First-principles data

PbGe<sub>7</sub> in P-4m2, No. 115 was studied in PET-OMat-S (machine-learned potential), where its cell volume V equals 209.7 Å³ and its number of atoms in the cell equals 8.
MgAl<sub>2</sub>Te<sub>2</sub>S<sub>2</sub> in R-3m, No. 166 was studied in r2SCAN+rVV10, where its cell volume V (hexagonal axes, 21 atoms) equals 547.5 Å³.
Within DFT-r2SCAN, CrFeCo<sub>6</sub> in P-6m2, No. 187 is found to have a cell volume V of 88.32 Å³, a number of formula units Z of 1 and a volume per atom of 11.04 Å³.
BeCu4O6 in R-3m was studied in SevenNet-l3i5 (machine-learned potential), where its cell volume V (hexagonal axes) equals 385.1 Å³, its number of formula units Z equals 3 and its volume per atom equals 11.67 Å³.
Within r2SCAN-L, Si<sub>2</sub>GeSn in R3m, No. 160 is found to have a cell volume V (hexagonal axes) of 289.5 Å³ and a number of atoms in the cell of 12.
Within DFT-r2SCAN, Sc<sub>2</sub>Ni<sub>3</sub>Si in P6<sub>3</sub>/mmc, No. 194 is found to have a cell volume V of 164.1 Å³ and a number of atoms in the cell of 12.
CsCoF<sub>5</sub> in P4/m, No. 83 was studied in r2SCAN+U, where its cell volume V equals 120.0 Å³ and its number of atoms in the cell equals 7.
tetragonal silver thiogallate was studied in DFT-PBEsol, where its cell volume V (Z = 4) equals 334.8 Å³.